First-principles data

Compound  Symmetry  Case  Theory  Remark  Result
ZnHgTe₂  P4̄m2  Te vacancy  r2SCAN+rVV10 with HSE06 band edges  further charges may be stable  (2+/0) thermodynamic transition level above the valence band edge 0.17 eV; (2+/0) thermodynamic transition level below the conduction band edge 0.80 eV
Zn₃HgTe₄  Pmn2₁  F atom occupying a Te lattice site, site at 0 0.82 0.86, multiplicity 2, Wyckoff letter a  DFT-HSE06  -  (+/-) thermodynamic transition level above the valence band edge 0.85 eV; (+/-) thermodynamic transition level below the conduction band edge 0.79 eV
AlBa₃F₉  Pnma  S atom occupying a F lattice site, 4c (0.36, 0.25, 0.65)  r2SCAN with HSE06 band edges  further charges may be stable  (3+/+) thermodynamic transition level above the valence band edge 2.79 eV; (3+/+) thermodynamic transition level below the conduction band edge 6.16 eV; (+/0) thermodynamic transition level above the valence band edge 3.23 eV; (+/0) thermodynamic transition level below the conduction band edge 5.72 eV; (0/-) thermodynamic transition level above the valence band edge 4.17 eV; (0/-) thermodynamic transition level below the conduction band edge 4.78 eV
CaAs₂O₆  P3̄1m  N atom occupying an O lattice site  DFT-HSE06  -  (+/0) thermodynamic transition level above the valence band edge 1.13 eV; (+/0) thermodynamic transition level below the conduction band edge 4.58 eV; (0/-) thermodynamic transition level above the valence band edge 3.12 eV; (0/-) thermodynamic transition level below the conduction band edge 2.59 eV
Ba2TeSe2  I4/mmm  I on Se's site  r2SCAN+rVV10 with HSE06 band edges  -  (+/0) thermodynamic transition level above the valence band edge 1.07 eV; (+/0) thermodynamic transition level below the conduction band edge 0.90 eV
wurtzite AlN  P63mc  Y on Al's site next to interstitial N  DFT-r2SCAN  -  (3+/2+) thermodynamic transition level above the valence band edge -0.31 eV; (2+/+) thermodynamic transition level above the valence band edge 0.22 eV; (+/0) thermodynamic transition level above the valence band edge 1.28 eV; (0/-) thermodynamic transition level above the valence band edge 2.08 eV; (-/3-) thermodynamic transition level above the valence band edge 4.21 eV
La₂Zr₂O₇ (lanthanum zirconate)  C2/m  O vacancy, 2c (0, 0, 0.5)  r2SCAN with HSE06 band edges  -  (-/2-) thermodynamic transition level above the valence band edge 5.36 eV; (-/2-) thermodynamic transition level below the conduction band edge 0.28 eV
In₅Bi₃S₁₂  C2/m  S self-interstitial  r2SCAN with HSE06 band edges  further charges may be stable  (0/2-) thermodynamic transition level above the valence band edge 2.07 eV; (0/2-) thermodynamic transition level below the conduction band edge 0.03 eV